Computed values

When Pd6Au5Al (Immm, no. 71) is calculated with r2SCAN, the plasma frequency is 5.58 eV, the rms Fermi velocity is 8.51 ×10⁵ m/s, the resistivity times mean free path is 13.9 ×10⁻¹⁶ Ω m², the lowest plasma frequency is 5.51 eV, the highest plasma frequency is 5.65 eV and the resistivity times mean free path along best axis is 13.4 ×10⁻¹⁶ Ω m².
When TiVGeC (P-3m1, no. 164) is calculated with r2SCAN, the plasma frequency is 4.03 eV, the rms Fermi velocity is 4.74 ×10⁵ m/s, the resistivity times mean free path is 15.1 ×10⁻¹⁶ Ω m², the lowest plasma frequency is 2.97 eV, the highest plasma frequency is 4.46 eV and the resistivity times mean free path along best axis is 12.1 ×10⁻¹⁶ Ω m².
We ran r2SCAN on Ba3Pd4Au4 (I-43m, no. 217) and found that its plasma frequency is 1.46 eV, its rms Fermi velocity is 3.70 ×10⁵ m/s and its resistivity times mean free path is 101 ×10⁻¹⁶ Ω m².
When NbPtAu (Cmcm) is calculated with r2SCAN, the plasma frequency is 4.81 eV, the rms Fermi velocity is 4.88 ×10⁵ m/s, the resistivity times mean free path is 11.2 ×10⁻¹⁶ Ω m², the lowest plasma frequency is 2.64 eV, the highest plasma frequency is 6.74 eV and the resistivity times mean free path along best axis is 6.34 ×10⁻¹⁶ Ω m².
When ScTi6Ge4 (R-3m, no. 166) is calculated with r2SCAN, the plasma frequency is 2.82 eV, the rms Fermi velocity is 2.70 ×10⁵ m/s, the resistivity times mean free path is 17.8 ×10⁻¹⁶ Ω m², the lowest plasma frequency is 1.88 eV, the highest plasma frequency is 3.19 eV and the resistivity times mean free path along best axis is 14.1 ×10⁻¹⁶ Ω m².
We ran r2SCAN on LaIrZn (Pnma) and found that its plasma frequency is 3.59 eV, its rms Fermi velocity is 4.75 ×10⁵ m/s, its resistivity times mean free path is 19.5 ×10⁻¹⁶ Ω m², its lowest plasma frequency is 3.10 eV, its highest plasma frequency is 4.28 eV and its resistivity times mean free path along best axis is 13.3 ×10⁻¹⁶ Ω m².
When Hf2Rh3In (P-3m1, no. 164) is calculated with r2SCAN, the plasma frequency is 3.47 eV, the rms Fermi velocity is 3.23 ×10⁵ m/s, the resistivity times mean free path is 14.3 ×10⁻¹⁶ Ω m², the lowest plasma frequency is 3.39 eV, the highest plasma frequency is 3.63 eV and the resistivity times mean free path along best axis is 12.9 ×10⁻¹⁶ Ω m².
When Cs2HgCl (Cmcm) is calculated with r2SCAN+rVV10, the plasma frequency is 2.14 eV, the rms Fermi velocity is 3.45 ×10⁵ m/s, the resistivity times mean free path is 46.5 ×10⁻¹⁶ Ω m², the lowest plasma frequency is 0.49 eV, the highest plasma frequency is 3.10 eV and the resistivity times mean free path along best axis is 24.2 ×10⁻¹⁶ Ω m².
When BaCaAu2Ga2 (P-3m1, no. 164) is calculated with r2SCAN, the plasma frequency is 4.39 eV, the rms Fermi velocity is 5.05 ×10⁵ m/s, the resistivity times mean free path is 15.2 ×10⁻¹⁶ Ω m², the lowest plasma frequency is 1.44 eV, the highest plasma frequency is 5.28 eV and the resistivity times mean free path along best axis is 10.7 ×10⁻¹⁶ Ω m².
When RuCuZnAl (Pmmm, no. 47) is calculated with r2SCAN, the plasma frequency is 5.49 eV, the rms Fermi velocity is 6.92 ×10⁵ m/s, the resistivity times mean free path is 12.2 ×10⁻¹⁶ Ω m², the lowest plasma frequency is 4.77 eV, the highest plasma frequency is 6.36 eV and the resistivity times mean free path along best axis is 9.94 ×10⁻¹⁶ Ω m².
When Sr3AgGa2 (Cmmm, no. 65) is calculated with r2SCAN, the plasma frequency is 4.47 eV, the rms Fermi velocity is 6.04 ×10⁵ m/s, the resistivity times mean free path is 16.1 ×10⁻¹⁶ Ω m², the lowest plasma frequency is 4.18 eV, the highest plasma frequency is 4.87 eV and the resistivity times mean free path along best axis is 14.2 ×10⁻¹⁶ Ω m².
When Ru2VGa (P4/mmm) is calculated with r2SCAN, the plasma frequency is 4.08 eV, the rms Fermi velocity is 4.21 ×10⁵ m/s, the resistivity times mean free path is 14.9 ×10⁻¹⁶ Ω m², the lowest plasma frequency is 2.53 eV, the highest plasma frequency is 4.66 eV and the resistivity times mean free path along best axis is 11.7 ×10⁻¹⁶ Ω m².
We ran r2SCAN on Li2ZnSn (Fm-3m) and found that its plasma frequency is 7.14 eV, its rms Fermi velocity is 10.9 ×10⁵ m/s and its resistivity times mean free path is 10.8 ×10⁻¹⁶ Ω m².
We ran r2SCAN on Hf3Zr2Sn (Cmmm, no. 65) and found that its plasma frequency is 2.84 eV, its rms Fermi velocity is 3.31 ×10⁵ m/s, its resistivity times mean free path is 21.0 ×10⁻¹⁶ Ω m², its lowest plasma frequency is 2.30 eV, its highest plasma frequency is 3.27 eV and its resistivity times mean free path along best axis is 16.4 ×10⁻¹⁶ Ω m².
When Fe5Sn (P-3m1, no. 164) is calculated with r2SCAN, the plasma frequency is 5.39 eV, the rms Fermi velocity is 5.08 ×10⁵ m/s, the resistivity times mean free path is 11.4 ×10⁻¹⁶ Ω m², the lowest plasma frequency is 4.97 eV, the highest plasma frequency is 5.59 eV and the resistivity times mean free path along best axis is 10.5 ×10⁻¹⁶ Ω m².
We ran r2SCAN on Sc8CTe3Se3 (R-3m) and found that its plasma frequency is 2.28 eV, its rms Fermi velocity is 2.97 ×10⁵ m/s, its resistivity times mean free path is 29.5 ×10⁻¹⁶ Ω m², its lowest plasma frequency is 1.72 eV, its highest plasma frequency is 2.51 eV and its resistivity times mean free path along best axis is 24.8 ×10⁻¹⁶ Ω m².
When Ti2Ge (I4/mmm, no. 139) is calculated with r2SCAN, the plasma frequency is 2.38 eV, the rms Fermi velocity is 2.30 ×10⁵ m/s, the resistivity times mean free path is 22.4 ×10⁻¹⁶ Ω m², the lowest plasma frequency is 2.25 eV, the highest plasma frequency is 2.62 eV and the resistivity times mean free path along best axis is 18.3 ×10⁻¹⁶ Ω m².
We ran r2SCAN on Ir2AgGa2 (P4/mbm) and found that its plasma frequency is 4.65 eV, its rms Fermi velocity is 5.76 ×10⁵ m/s, its resistivity times mean free path is 14.3 ×10⁻¹⁶ Ω m², its lowest plasma frequency is 4.49 eV, its highest plasma frequency is 4.94 eV and its resistivity times mean free path along best axis is 11.6 ×10⁻¹⁶ Ω m².
We ran r2SCAN on Pt5InTe (P4/mmm) and found that its plasma frequency is 4.87 eV, its rms Fermi velocity is 6.22 ×10⁵ m/s, its resistivity times mean free path is 13.8 ×10⁻¹⁶ Ω m², its lowest plasma frequency is 4.43 eV, its highest plasma frequency is 5.64 eV and its resistivity times mean free path along best axis is 10.3 ×10⁻¹⁶ Ω m².
We ran r2SCAN on Hf2NbIn (P4/mmm, no. 123) and found that its plasma frequency is 4.50 eV, its rms Fermi velocity is 4.43 ×10⁵ m/s, its resistivity times mean free path is 11.4 ×10⁻¹⁶ Ω m², its lowest plasma frequency is 3.08 eV, its highest plasma frequency is 5.07 eV and its resistivity times mean free path along best axis is 9.12 ×10⁻¹⁶ Ω m².
When Mg4ZnGa (R-3m) is calculated with r2SCAN, the plasma frequency is 6.24 eV, the rms Fermi velocity is 8.90 ×10⁵ m/s, the resistivity times mean free path is 11.8 ×10⁻¹⁶ Ω m², the lowest plasma frequency is 5.92 eV, the highest plasma frequency is 6.40 eV and the resistivity times mean free path along best axis is 11.0 ×10⁻¹⁶ Ω m².
We ran r2SCAN on LaYIrGe2 (C2/m) and found that its plasma frequency is 2.68 eV, its rms Fermi velocity is 3.64 ×10⁵ m/s, its resistivity times mean free path is 26.9 ×10⁻¹⁶ Ω m², its lowest plasma frequency is 2.07 eV, its highest plasma frequency is 3.23 eV and its resistivity times mean free path along best axis is 20.9 ×10⁻¹⁶ Ω m².
We ran r2SCAN+rVV10 on Rh3Te8 (R-3, no. 148) and found that its plasma frequency is 2.43 eV, its rms Fermi velocity is 4.22 ×10⁵ m/s, its resistivity times mean free path is 37.5 ×10⁻¹⁶ Ω m², its lowest plasma frequency is 1.59 eV, its highest plasma frequency is 2.76 eV and its resistivity times mean free path along best axis is 29.5 ×10⁻¹⁶ Ω m².
When Y3ScAg2 (P4/mmm, no. 123) is calculated with r2SCAN, the plasma frequency is 2.98 eV, the rms Fermi velocity is 3.38 ×10⁵ m/s, the resistivity times mean free path is 21.0 ×10⁻¹⁶ Ω m², the lowest plasma frequency is 1.33 eV, the highest plasma frequency is 3.53 eV and the resistivity times mean free path along best axis is 15.2 ×10⁻¹⁶ Ω m².
When Ta3W3B4 (Amm2, no. 38) is calculated with r2SCAN, the plasma frequency is 4.55 eV, the rms Fermi velocity is 5.51 ×10⁵ m/s, the resistivity times mean free path is 13.9 ×10⁻¹⁶ Ω m², the lowest plasma frequency is 4.10 eV, the highest plasma frequency is 4.89 eV and the resistivity times mean free path along best axis is 12.3 ×10⁻¹⁶ Ω m².
We ran r2SCAN on Mg2Ir5PtB2 (P4/mbm, no. 127) and found that its plasma frequency is 3.92 eV, its rms Fermi velocity is 3.76 ×10⁵ m/s, its resistivity times mean free path is 13.6 ×10⁻¹⁶ Ω m², its lowest plasma frequency is 2.64 eV, its highest plasma frequency is 5.66 eV and its resistivity times mean free path along best axis is 6.78 ×10⁻¹⁶ Ω m².
When Ag3ZnIn (P-1, no. 2) is calculated with r2SCAN, the plasma frequency is 6.63 eV, the rms Fermi velocity is 11.7 ×10⁵ m/s, the resistivity times mean free path is 13.8 ×10⁻¹⁶ Ω m², the lowest plasma frequency is 5.57 eV, the highest plasma frequency is 7.20 eV and the resistivity times mean free path along best axis is 11.8 ×10⁻¹⁶ Ω m².
We ran r2SCAN on Mg5Ir6Sn (Cmmm, no. 65) and found that its plasma frequency is 6.88 eV, its rms Fermi velocity is 9.21 ×10⁵ m/s, its resistivity times mean free path is 9.94 ×10⁻¹⁶ Ω m², its lowest plasma frequency is 6.70 eV, its highest plasma frequency is 6.99 eV and its resistivity times mean free path along best axis is 9.55 ×10⁻¹⁶ Ω m².
We ran r2SCAN on Ti3Mo (Fm-3m) and found that its plasma frequency is 5.94 eV, its rms Fermi velocity is 4.20 ×10⁵ m/s, its resistivity times mean free path is 6.18 ×10⁻¹⁶ Ω m² and its spin polarisation of current is 37 %.
When Sc4Co2Pd (R-3m, no. 166) is calculated with r2SCAN, the plasma frequency is 3.09 eV, the rms Fermi velocity is 3.68 ×10⁵ m/s, the resistivity times mean free path is 19.6 ×10⁻¹⁶ Ω m², the lowest plasma frequency is 2.98 eV, the highest plasma frequency is 3.28 eV and the resistivity times mean free path along best axis is 16.6 ×10⁻¹⁶ Ω m².
When VWAsP (Pmn21) is calculated with r2SCAN, the plasma frequency is 1.68 eV, the rms Fermi velocity is 1.97 ×10⁵ m/s, the resistivity times mean free path is 36.7 ×10⁻¹⁶ Ω m², the lowest plasma frequency is 1.55 eV, the highest plasma frequency is 1.85 eV and the resistivity times mean free path along best axis is 32.0 ×10⁻¹⁶ Ω m².
When La3In4 (Immm) is calculated with r2SCAN, the plasma frequency is 2.21 eV, the rms Fermi velocity is 3.08 ×10⁵ m/s, the resistivity times mean free path is 32.8 ×10⁻¹⁶ Ω m², the lowest plasma frequency is 1.25 eV, the highest plasma frequency is 2.75 eV and the resistivity times mean free path along best axis is 20.7 ×10⁻¹⁶ Ω m².